## hexagonal LaMgZn (P-62m, hexagonal)
PBEsol with the coupling to phonons results
γ: 9.62 mJ/(mol K²)

## rhombohedral LaThSb₂ (R-3m, rhombohedral)
PBEsol with the coupling to phonons results
γ: 5.64 mJ/(mol K²)

## cubic BaHg (Pm-3m, cubic)
PBEsol with the coupling to phonons results
γ: 4.54 mJ/(mol K²)

## BaCu2Ga (P63/mmc)
PBEsol with the coupling to phonons results
γ: 7.96 mJ/(mol K²)